Calculated properties

Be4Te3O [P-43m]
functional: PBEsol
volume of the unit cell (Z = 1): 138.1 Å³
volume per atom: 17.27 Å³

AgEuTeF [P4/nmm]
functional: PBEsol
unit cell volume: 168.2 Å³
number of formula units Z: 2

ZnHg2S3 [Cmc21]
functional: HSE06
unit-cell volume (Z = 4): 569.9 Å³

IrFeTi2Sb2 [I-42d]
functional: r2SCAN
volume of the unit cell (Z = 4): 445.0 Å³

PtNi2Ge3 [P4/mmm]
functional: HSEsol
unit cell volume (Z = 1): 79.34 Å³

SnSi3O8 [C2]
functional: rigid-ion Morse (force field)
cell volume V (24 atoms): 354.5 Å³

Ag2BeGeSe4 [I-42m]
functional: PET-OMat-S (machine-learned potential)
unit cell volume: 379.4 Å³
number of formula units Z: 2

AgMg2Sr [Cmcm]
functional: BEEF-vdW
unit cell volume: 444.0 Å³
number of formula units Z: 4

wurtzite beryllium sulphide
functional: PBEsol
conventional cell volume (4 atoms): 56.67 Å³
volume per atom: 14.17 Å³

LiNaH2 [P4/mmm]
functional: PET-OMAD-S (machine-learned potential)
unit cell volume: 44.26 Å³
number of formula units Z: 1
volume per atom: 11.06 Å³

IrPtBe3 [I4mm]
functional: r²SCAN+rVV10
unit-cell volume (10 atoms): 104.3 Å³

SnZr2 [Cmmm]
functional: r2SCAN
unit cell volume (Z = 4): 267.4 Å³

Be2SO4F2 [I-42d]
functional: PBE
unit cell volume: 456.8 Å³
number of formula units Z: 4
volume per atom: 12.69 Å³

Ag3Rh2Mg4 [P-3m1]
functional: PBEsol
unit cell volume (9 atoms): 144.2 Å³

L12 Zn3Nb
functional: PBEsol
unit cell volume: 58.30 Å³
number of atoms in the cell: 4

AgZnTe2 [I-42d]
functional: r2SCAN
unit cell volume (Z = 4): 475.1 Å³
volume per atom: 29.69 Å³

IrScSb [P-62m]
functional: LDA
volume of the unit cell: 165.0 Å³
number of formula units Z: 3
volume per atom: 18.33 Å³

Pb2ZrFeO6 [Fm-3m]
functional: PET-OMat-S (machine-learned potential)
volume of the conventional unit cell (40 atoms): 539.7 Å³

MoMg2B6 [P6/mmm]
functional: PBEsol
unit-cell volume: 82.27 Å³
number of atoms in the cell: 9

Pt4RhCuTi6 [Pmmm]
functional: PET-OMAD-S (machine-learned potential)
conventional cell volume: 176.1 Å³
number of formula units Z: 1

InPd2Hf2 [P42/mnm]
functional: PBE
unit cell volume: 385.4 Å³
number of formula units Z: 4

Rb2H2S [I4/mmm]
functional: HSE06
unit cell volume: 238.8 Å³
number of formula units Z: 2
volume per atom: 23.88 Å³

GeSeS [I212121]
functional: r2SCAN
unit cell volume: 314.9 Å³
number of formula units Z: 4
volume per atom: 26.24 Å³

SnHgAg2S2Te2 [C2]
functional: PET-MAD-S 1.6 (machine-learned potential)
unit cell volume: 460.5 Å³
number of formula units Z: 2

Bi5Ca2 [P4/mbm]
functional: r2SCAN
cell volume V (14 atoms): 447.9 Å³

Sc2Se2Te [Immm]
functional: SG4
cell volume V (10 atoms): 256.2 Å³
volume per atom: 25.62 Å³

Cr4BiLiO8 [Imm2]
functional: SevenNet-0 (machine-learned potential)
remark: doubtful
cell volume: 332.7 Å³
number of formula units Z: 2
volume per atom: 11.88 Å³

SnGeSe2 [R-3m]
functional: PET-OMAD-S (machine-learned potential)
conventional cell volume (hexagonal axes): 285.3 Å³
number of formula units Z: 3

YIn2S4 [Imma]
functional: r²SCAN+rVV10
cell volume: 694.1 Å³
number of atoms in the cell: 28

AgBr5Cl4 [P-4]
functional: r²SCAN+rVV10
unit cell volume: 292.4 Å³
number of formula units Z: 1

AlNiCo2 [P4/mmm]
functional: r2SCAN
conventional cell volume: 45.01 Å³
number of formula units Z: 1
volume per atom: 11.25 Å³

Pd2AuAl2 [Cmc21]
functional: r2SCAN
volume of the unit cell (Z = 4): 306.4 Å³